Calculated properties

When Rb2NaInI4 [P2/m] is calculated with hybrid DFT (HSE06), the unit cell volume (Z = 1) is 361.8 Å³ and the volume per atom is 45.23 Å³.
When InGaP2 [Amm2] is calculated with DFT (PBEsol), the unit cell volume is 724.7 Å³, the number of formula units Z is 8 and the volume per atom is 22.65 Å³.
When Ce2GdSi2 [P4/mbm] is calculated with DFT (r2SCAN), the unit cell volume (Z = 2) is 258.0 Å³.
We ran DFT (r2SCAN) on EuSiF6 [R-3] and found that its unit cell volume (hexagonal axes, Z = 3) is 327.1 Å³.
When SiZr3O8 [Pmm2] is calculated with DFT (LDA), the unit cell volume (Z = 1) is 124.3 Å³.
We ran DFT (PBE) on InGaNSb [P3m1] and found that its unit cell volume is 91.94 Å³, its number of formula units Z is 1 and its volume per atom is 22.98 Å³.
We ran DFT (r2SCAN) on NbRu3 [P63/mmc] and found that its unit cell volume (8 atoms) is 116.2 Å³.
We ran DFT (r2SCAN) on Ti8CO4 [P-4m2] and found that its unit cell volume is 149.8 Å³ and its number of formula units Z is 1.
We ran hybrid DFT (HSE06) on Ti2PdNi3Al2 [P-4m2] and found that its unit cell volume (Z = 1) is 105.0 Å³ and its volume per atom is 13.13 Å³.
When SnHfO3 [R3m] is calculated with BLYP, the unit cell volume (hexagonal axes) is 228.6 Å³ and the number of atoms in the cell is 15.
When Sr2GaSbO6 [C2/m] is calculated with DFT (r2SCAN), the unit cell volume (Z = 2) is 244.0 Å³.
We ran DFT (r2SCAN) on CoIrCuZn [F-43m] and found that its unit cell volume is 205.5 Å³ and its number of atoms in the cell is 16.